Within r2SCAN+rVV10, amorphous silicon-carbon (17 at.% Si and 83 at.% C, ρ = 2.499 g/cm³) (remark: a learned potential made the glass) is found to have a Cahill–Pohl κ_min at 300 K of 1.7 W m⁻¹ K⁻¹, a high-T Cahill-Watson-Pohl minimum thermal conductivity of 3.0 W m⁻¹ K⁻¹, a compressional wave velocity of 11.2 km/s and a vT of 6.59 km/s.
a-Hf₀.₅₂Si₀.₂₈La₀.₁₄Ti₀.₀₆O₁.₉₃ was studied in r2SCAN+rVV10 (remark: a learned potential made the glass), where its Cahill–Pohl κ_min at 300 K equals 0.91 W m⁻¹ K⁻¹, its high-T Cahill-Watson-Pohl minimum thermal conductivity equals 1.0 W m⁻¹ K⁻¹, its compressional wave velocity equals 4.89 km/s and its vT equals 2.56 km/s.
a-Te₀.₃₅As₀.₃₃Sb₀.₃₂ was studied in r2SCAN+rVV10 (remark: a learned potential made the glass; its conductivities tend to be high), where its Cahill–Pohl κ_min at 300 K equals 0.27 W m⁻¹ K⁻¹, its high-T Cahill-Watson-Pohl minimum thermal conductivity equals 0.28 W m⁻¹ K⁻¹, its compressional wave velocity equals 2.38 km/s and its vT equals 1.29 km/s.
Within r2SCAN+rVV10, a-Hf₀.₄₂Ti₀.₃₅La₀.₁₈Si₀.₀₅O₁.₉₁ (remark: a learned potential made the glass) is found to have a Cahill–Pohl κ_min at 300 K of 0.91 W m⁻¹ K⁻¹, a high-T Cahill-Watson-Pohl minimum thermal conductivity of 1.0 W m⁻¹ K⁻¹, a compressional wave velocity of 4.83 km/s and a vT of 2.51 km/s.
Within r2SCAN+rVV10, a-Te₀.₅₆Ge₀.₂₄In₀.₂ (remark: a learned potential made the glass; its conductivities tend to be high) is found to have a Cahill–Pohl κ_min at 300 K of 0.29 W m⁻¹ K⁻¹, a high-T Cahill-Watson-Pohl minimum thermal conductivity of 0.29 W m⁻¹ K⁻¹, a compressional wave velocity of 2.54 km/s and a vT of 1.39 km/s.
amorphous yttrium-oxygen (40 at.% Y and 60 at.% O) was studied in r2SCAN+rVV10 (remark: a learned potential made the glass), where its Cahill–Pohl κ_min at 300 K equals 0.94 W m⁻¹ K⁻¹, its high-T Cahill-Watson-Pohl minimum thermal conductivity equals 1.1 W m⁻¹ K⁻¹, its compressional wave velocity equals 5.65 km/s and its vT equals 2.96 km/s.
Within r2SCAN+rVV10, a-Se₀.₆₂Ge₀.₃₈ (remark: a learned potential made the glass; its conductivities tend to be high) is found to have a Cahill–Pohl κ_min at 300 K of 0.31 W m⁻¹ K⁻¹, a high-T Cahill-Watson-Pohl minimum thermal conductivity of 0.31 W m⁻¹ K⁻¹, a compressional wave velocity of 2.51 km/s and a vT of 1.39 km/s.
amorphous Zn52In29Si19 oxide was studied in r2SCAN+rVV10 (remark: a learned potential made the glass), where its Cahill–Pohl κ_min at 300 K equals 0.93 W m⁻¹ K⁻¹, its high-T Cahill-Watson-Pohl minimum thermal conductivity equals 1.0 W m⁻¹ K⁻¹, its compressional wave velocity equals 4.96 km/s and its vT equals 2.53 km/s.
Within r2SCAN+rVV10, a-Ge₀.₇₅Nb₀.₁₈Bi₀.₀₇O₂.₀₆ (remark: a learned potential made the glass; the cells have voids) is found to have a Cahill–Pohl κ_min at 300 K of 0.64 W m⁻¹ K⁻¹, a high-T Cahill-Watson-Pohl minimum thermal conductivity of 0.67 W m⁻¹ K⁻¹, a compressional wave velocity of 3.61 km/s and a vT of 2.06 km/s.
a-SiGeOx (Si:Ge = 85:15) was studied in r2SCAN+rVV10 (remark: a learned potential made the glass; the cells have voids), where its Cahill–Pohl κ_min at 300 K equals 0.97 W m⁻¹ K⁻¹, its high-T Cahill-Watson-Pohl minimum thermal conductivity equals 1.1 W m⁻¹ K⁻¹, its compressional wave velocity equals 5.40 km/s and its vT equals 3.24 km/s.
a-Ti₀.₆₉Bi₀.₃₁O₁.₈₄ was studied in r2SCAN+rVV10 (remark: a learned potential made the glass), where its Cahill–Pohl κ_min at 300 K equals 0.88 W m⁻¹ K⁻¹, its high-T Cahill-Watson-Pohl minimum thermal conductivity equals 0.97 W m⁻¹ K⁻¹, its compressional wave velocity equals 4.61 km/s and its vT equals 2.47 km/s.
Within r2SCAN+rVV10, amorphous Nb61Zr39 oxide (remark: a learned potential made the glass) is found to have a Cahill–Pohl κ_min at 300 K of 0.92 W m⁻¹ K⁻¹, a high-T Cahill-Watson-Pohl minimum thermal conductivity of 1.0 W m⁻¹ K⁻¹, a compressional wave velocity of 4.97 km/s and a vT of 2.73 km/s.
Within r2SCAN+rVV10, a-Se₀.₃As₀.₂₉Si₀.₂₂Ge₀.₁₉ (remark: a learned potential made the glass; its conductivities tend to be high) is found to have a Cahill–Pohl κ_min at 300 K of 0.45 W m⁻¹ K⁻¹, a high-T Cahill-Watson-Pohl minimum thermal conductivity of 0.46 W m⁻¹ K⁻¹, a compressional wave velocity of 3.33 km/s and a vT of 1.94 km/s.
Within r2SCAN+rVV10, amorphous silicon aluminum calcium oxynitride (Si₀.₆₅Al₀.₃Ca₀.₀₅O₀.₆₈₆N₀.₇₄₃) (remark: a learned potential made the glass) is found to have a Cahill–Pohl κ_min at 300 K of 1.4 W m⁻¹ K⁻¹, a high-T Cahill-Watson-Pohl minimum thermal conductivity of 1.9 W m⁻¹ K⁻¹, a compressional wave velocity of 8.39 km/s and a vT of 4.80 km/s.
Within r2SCAN+rVV10, a-Se₀.₈₆Ge₀.₁₄ (remark: a learned potential made the glass; its conductivities tend to be high) is found to have a Cahill–Pohl κ_min at 300 K of 0.23 W m⁻¹ K⁻¹, a high-T Cahill-Watson-Pohl minimum thermal conductivity of 0.23 W m⁻¹ K⁻¹, a compressional wave velocity of 2.03 km/s and a vT of 1.07 km/s.
amorphous silicon-tellurium (20 at.% Si and 80 at.% Te) was studied in r2SCAN+rVV10 (remark: a learned potential made the glass; its conductivities tend to be high), where its Cahill–Pohl κ_min at 300 K equals 0.23 W m⁻¹ K⁻¹, its high-T Cahill-Watson-Pohl minimum thermal conductivity equals 0.23 W m⁻¹ K⁻¹, its compressional wave velocity equals 2.15 km/s and its vT equals 1.19 km/s.
a-Te₀.₆Si₀.₂₃As₀.₁₇ was studied in r2SCAN+rVV10 (remark: a learned potential made the glass; its conductivities tend to be high), where its Cahill–Pohl κ_min at 300 K equals 0.25 W m⁻¹ K⁻¹, its high-T Cahill-Watson-Pohl minimum thermal conductivity equals 0.25 W m⁻¹ K⁻¹, its compressional wave velocity equals 2.24 km/s and its vT equals 1.24 km/s.
a-Ta₀.₇₅La₀.₁₉Zn₀.₀₆O₂.₂₂ was studied in r2SCAN+rVV10 (remark: a learned potential made the glass), where its Cahill–Pohl κ_min at 300 K equals 0.71 W m⁻¹ K⁻¹, its high-T Cahill-Watson-Pohl minimum thermal conductivity equals 0.75 W m⁻¹ K⁻¹, its compressional wave velocity equals 3.81 km/s and its vT equals 2.05 km/s.
amorphous Al65Ta35 oxide was studied in r2SCAN+rVV10 (remark: a learned potential made the glass), where its Cahill–Pohl κ_min at 300 K equals 1.0 W m⁻¹ K⁻¹, its high-T Cahill-Watson-Pohl minimum thermal conductivity equals 1.2 W m⁻¹ K⁻¹, its compressional wave velocity equals 5.46 km/s and its vT equals 3.00 km/s.
a-Hf₀.₅₁Si₀.₃₈Al₀.₁₁O₁.₉₄ was studied in r2SCAN+rVV10 (remark: a learned potential made the glass), where its Cahill–Pohl κ_min at 300 K equals 0.91 W m⁻¹ K⁻¹, its high-T Cahill-Watson-Pohl minimum thermal conductivity equals 1.0 W m⁻¹ K⁻¹, its compressional wave velocity equals 4.69 km/s and its vT equals 2.58 km/s.
Within r2SCAN+rVV10, a-Sb₀.₄₆Se₀.₃₃As₀.₂₁ (remark: a learned potential made the glass; its conductivities tend to be high) is found to have a Cahill–Pohl κ_min at 300 K of 0.30 W m⁻¹ K⁻¹, a high-T Cahill-Watson-Pohl minimum thermal conductivity of 0.30 W m⁻¹ K⁻¹, a compressional wave velocity of 2.49 km/s and a vT of 1.36 km/s.
amorphous Sn71W16Zn13 oxide was studied in r2SCAN+rVV10 (remark: a learned potential made the glass), where its Cahill–Pohl κ_min at 300 K equals 0.89 W m⁻¹ K⁻¹, its high-T Cahill-Watson-Pohl minimum thermal conductivity equals 0.98 W m⁻¹ K⁻¹, its compressional wave velocity equals 4.70 km/s and its vT equals 2.50 km/s.
Within r2SCAN+rVV10, a-Te₀.₇₆In₀.₁₄Sb₀.₁ (remark: a learned potential made the glass; its conductivities tend to be high) is found to have a Cahill–Pohl κ_min at 300 K of 0.23 W m⁻¹ K⁻¹, a high-T Cahill-Watson-Pohl minimum thermal conductivity of 0.24 W m⁻¹ K⁻¹, a compressional wave velocity of 2.23 km/s and a vT of 1.19 km/s.